Calculated properties

| formula | symmetry | system | theory | remark | result | expt. |
|---|---|---|---|---|---|---|
| Fe4CuAl5 | P4/mmm, No. 123 | - | r2SCAN | - | magnetic moment per atom 0.00 μB/atom | - |
| Ag2MgSiSeS3(001) slab | Cm, No. 8 | - | r2SCAN | - | γ_surf 0.38 J m⁻² | - |
| Sc2Zn16Al | R3m, No. 160 | - | r2SCAN | - | density of states at the Fermi level 0.20 per eV per atom | - |
| Ga2TeSe | P-6m2, No. 187 | - | r²SCAN+D3(BJ) | - | lowest q = 0 optical phonon frequency ν_opt (minus sign if imaginary) 18.19 cm⁻¹ | - |
| K3RbSeTe | R3m, No. 160 | - | LDA | - | calculated E_gap 2.00 eV | - |
| Cd2ZnSTe2 | Imm2 | - | HISS | - | calculated smallest direct gap 1.778 eV | - |
| AgHg2BSe4 | I-4, No. 82 | electrons in the conduction band | HSE06+SOC | - | Seebeck coefficient (1e+18 cm⁻³ doping, 900 K) -299 μV/K; Seebeck coefficient (1e+19 cm⁻³ doping, 900 K) -161 μV/K | - |
| MoW3Se7Te | P3m1 | - | HSE06+D3(BJ) | - | calculated E_gap 1.16 eV | - |
| SnF3 | R-3c, No. 167 | - | G0W0@r²SCAN | - | quasiparticle band narrowing at the Fermi energy (G₀W₀ on top of r²SCAN) 2 %; G0W0 occupied bandwidth (r2SCAN starting point) 3.29 eV; G0W0 quasiparticle weight at the Fermi level (r2SCAN starting point) 0.59 | - |
| Mg2Al7 | P-31m, No. 162 | - | r2SCAN | - | avg. Bader vol. (Mg) 6.3 Å3; avg. Bader vol. (Al) 20.4 Å3 | - |
| bismuth selenite | P2_1/c, No. 14 | F(O) defect, lattice site 4e (0.06, 0.05, 0.43), growth environment where the defect forms most readily | r²SCAN with HSE06 band edges | - | formation energy in the +1 charge state with the Fermi level at the valence band maximum -1.46 eV; formation energy in the 0 charge state with the Fermi level at the valence band maximum 1.08 eV; formation energy in the -1 charge state with the Fermi level at the valence band maximum 3.64 eV | - |
| Ba2Au3In4Ge | P-4m2 | - | r2SCAN | - | spectral extent of optical hyperbolicity 0.00 eV; average interband ε₂ between 800 and 2500 nm 45 | - |
| CoPd6Cu | Fm-3m, No. 225 | - | r2SCAN | - | L* (CIELAB colour) 86; CIE 1976 a* coordinate 2; b* 3; metric chroma C*_ab 4 | - |
| TlAgSe | Pnma | - | HSE06+D3 | - | calculated minimum direct band gap 1.15 eV; density 9.33 g cm⁻³; energy relative to the most stable decomposition products -22 meV per atom | density = 8.93 g/cm³ (TiNiSi type, X-ray diffraction) |
| Sc5MgAs6 | C2/m, No. 12 | - | r2SCAN | - | Sc–As nearest-neighbor distance 2.72 Å; Mg–As nearest-neighbor distance 2.77 Å | - |
| yttrium monoxide | P-3m1, No. 164 | - | r²SCAN+rVV10 | - | elastic modulus c11 182 GPa; elastic modulus c12 95.1 GPa; elastic modulus c13 32.7 GPa; elastic modulus c33 112 GPa; elastic modulus c44 29.3 GPa; elastic modulus c14 -10.2 GPa | - |
| CdSnAsP(0001) slab | R3m, No. 160 | Cd termination above P and, on the other side, As termination above Sn | r²SCAN+rVV10 | - | average surface formation energy 0.46 J m⁻²; mean tensile surface stress τ (in-plane average) 0.1 N/m | - |
| FeIn(BO3)2 | R-3, No. 148 | - | r²SCAN+U | - | K_0 185 GPa | - |
| Ca2AuGa3 | Cm | - | r2SCAN | - | bare plasma frequency ω_pl 4.01 eV; v_F,rms 5.65 ×10⁵ m/s; ρ·λ 19.5 ×10⁻¹⁶ Ω m²; minimum plasma frequency 3.46 eV; maximum plasma frequency 4.65 eV; ρλ product along the best axis 15.3 ×10⁻¹⁶ Ω m² | - |
| LaPuNIBr2 | C2/m | - | r²SCAN+rVV10 | - | avg. Bader vol. (La) 21.6 Å3; avg. Bader vol. (Pu) 20.9 Å3; avg. Bader vol. (N) 17.1 Å3; avg. Bader vol. (I) 47.5 Å3; avg. Bader vol. (Br) 33.2 Å3 | - |
| Ta3Nb2Au2 | P-1 | - | r2SCAN | - | unscreened free-carrier plasma energy ħω_p 4.12 eV; lowest bare plasma energy over all polarisations 3.58 eV; lowest plasmon energy ħω_pl 15.47 eV; plasmonic figure of merit −ε′/ε″ at 633 nm 0.30; solar absorptance of an opaque sample 34 %; luminous transmittance of a 10 nm thick film 18 % | - |
| Zn2SCl2 | P-3m1, No. 164 | - | LDA | without LO-TO splitting | ω_max(Γ) 296 cm⁻¹ | - |
| Mg3HgSe4 | Pmn21 | (110) surface, ending in HgSe over MgSe, from the bulk band edges | r²SCAN+rVV10 | - | surface ionization energy 6.37 eV | - |
| Rb16K15InO8Cl16 | Cm, No. 8 | - | HSE06 | - | calculated E_gap 1.88 eV | - |